orthorhombic Ga3NbTi2 (Cmmm, no. 65) by r²SCAN -> E_hull 26 meV per atom, atomisation energy per atom 4.53 eV per atom, total DOS at the Fermi energy 0.50 per eV per atom, unrenormalised electronic heat capacity coefficient 7.14 mJ/(mol K²), theoretical density 7.02 g/cc
rhombohedral CuAg7F12 (R-3, no. 148) by r²SCAN -> E_hull 73 meV per atom, atomisation energy per atom 3.01 eV per atom, total DOS at the Fermi energy 0.26 per eV per atom, unrenormalised electronic heat capacity coefficient 12.4 mJ/(mol K²), theoretical density 6.09 g/cc
Hf6IrSn2 (P-62m) by r²SCAN -> E_hull 0.0 meV per atom, atomisation energy per atom 6.30 eV per atom, total DOS at the Fermi energy 0.63 per eV per atom, unrenormalised electronic heat capacity coefficient 13.32 mJ/(mol K²), theoretical density 13.07 g/cc, formation energy with SOC -0.549 eV per atom
cubic AlZn3Pt2 (Fd-3m, no. 227) by r²SCAN -> E_hull 49 meV per atom, atomisation energy per atom 3.84 eV per atom, total DOS at the Fermi energy 0.31 per eV per atom, unrenormalised electronic heat capacity coefficient 4.38 mJ/(mol K²), theoretical density 11.1 g/cc, formation energy with SOC -0.596 eV per atom
AgAuSb (F-43m) by r²SCAN -> E_hull 49 meV per atom, atomisation energy per atom 2.96 eV per atom, total DOS at the Fermi energy 0.33 per eV per atom, unrenormalised electronic heat capacity coefficient 2.34 mJ/(mol K²), theoretical density 10.39 g/cc, formation energy with SOC -0.020 eV per atom
rhombohedral ScOBr (R-3m, no. 166) by r²SCAN+D4, harmonic -> upper bound over lower bound of the lowest forbidden phonon frequency range (DFT-r2SCAN, 1 if there is none) 1, zero-point energy (r2SCAN) 51.4 meV per atom, phonon entropy at 298 K calculated with r2SCAN 72.9 J/(mol K)
hexagonal SrC6 (P63/mmc, no. 194) by r²SCAN -> E_hull 0.0 meV per atom, atomisation energy per atom 6.86 eV per atom, total DOS at the Fermi energy 0.23 per eV per atom, unrenormalised electronic heat capacity coefficient 3.71 mJ/(mol K²), theoretical density 3.33 g/cc
rhombohedral Au2AgRhBa6 (R3, no. 146) by r²SCAN -> E_hull 39 meV per atom, atomisation energy per atom 3.16 eV per atom, total DOS at the Fermi energy 0.55 per eV per atom, unrenormalised electronic heat capacity coefficient 12.9 mJ/(mol K²), theoretical density 5.57 g/cc, formation energy with SOC -0.416 eV per atom